CsNCl (P2_1/c) / hybrid DFT (HSE06) / calculated band gap: 5.39 eV
zircon-type SmVO4, (100) facet / DFT (r2SCAN) / adsorption energy of H on an anion: 0.25 eV
LaThN2I (P21/m) / DFT-PBEsol / lowest optical phonon at the zone centre (negative if imaginary): 39.71 cm⁻¹ / mean electronic relative permittivity: 6.246 / long-wavelength refractive index (mean over directions): 2.499
Bi3AmRu4O14 (R-3m) / DFT (r2SCAN) / volume: 12.5 Å³ per atom
K3Pd2H4 (Cmcm) / DFT (r2SCAN) / unscreened plasma energy of free electrons: 3.64 eV / least unscreened plasma energy over polarisations: 2.28 eV / lowest plasmon: 2.35 eV / width of clear window above plasmon: 0.01 eV / sunlight absorbed by an opaque piece: 61 % / daylight through a 10 nm film: 84 %
Mg6RhIn2 (P-62m) / DFT (r2SCAN) / wavelength (dip in reflectance): 490 nm / reflectance (dip in reflectance): 67 %
Ca2MgPt2 (Immm) / PBEsol + spin-orbit coupling / resistivity at 300 K (a): 9.4 μΩ cm / resistivity at 300 K (b): 12 μΩ cm / resistivity at 300 K (c): 14 μΩ cm
K3LaSm2S6 (C2/m) / r²SCAN+rVV10 shifted to the HSE06 gap (remark: 4f levels left out) / onset of direct absorption at 1 per μm: 3.69 eV / calculated onset above band gap: 0.42 eV / onset of direct absorption at 10 per μm: 3.81 eV / direct absorption at 589 nm: 0.00 per μm / efficiency of an ideal solar cell 0.5 μm thick by direct absorption: 0.6 %
Sc3Au2In (P-3m1) / DFT (r2SCAN) / permittivity at 633 nm (ε1): 0.46 / permittivity at 633 nm (ε2): 16
GaAlTe2 (P-6m2) / PET-OMAD-S+D3(BJ) (machine-learned potential) / volume: 28.2 Å³ per atom
RuNiCo6 (Pmm2) / BEEF-vdW / net magnetic moment: 1.26 μB per atom
Y3GaS6 (Cmc2_1), Mg_Ga defect, in the growth limit that most favours this defect / r²SCAN with HSE06 band edges / formation energy with Fermi level at valence band top (charge +1): 1.30 eV / formation energy with Fermi level at valence band top (charge -1): 1.87 eV